Computed values

- MgScS$_2$ [R$\bar{3}$m, #166]: r2SCAN conventional cell volume (hexagonal axes, 12 atoms) 212.2 Å³, volume per atom 17.68 Å³
- 1T-PdS$_2$ [P$\bar{3}$m1, #164]: r²SCAN+rVV10 unit-cell volume 52.54 Å³, number of formula units Z 1, volume per atom 17.51 Å³
- Ag$_2$ZnSiO$_4$ [I$\bar{4}$2m, #121]: BLYP volume of the conventional unit cell 221.4 Å³, number of formula units Z 2
- Pt$_4$Al$_3$GaGe$_4$ [P$\bar{4}$3m, #215]: PET-MAD-S 1.6 (machine-learned potential) volume of the conventional unit cell 208.6 Å³, number of formula units Z 1